Computed values

Task: estimate the LAK result for Mo3NbW (#160).
Answer: unit cell volume (hexagonal axes) 251.7 Å³ and number of atoms in the cell 15

Task: estimate the DFT (r2SCAN) result for In2Ga4O9 (P-3c1).
Answer: unit cell volume 318.9 Å³ and number of atoms in the cell 30

Task: estimate the DFT (r2SCAN) result for Mn2V6Ti (#12).
Answer: unit cell volume 231.1 Å³ and number of formula units Z 2

Q: What does r2SCAN+SOC give for ZrInTe (#129)?
A: The unit cell volume is 181.1 Å³, the number of formula units Z is 2 and the volume per atom is 30.19 Å³.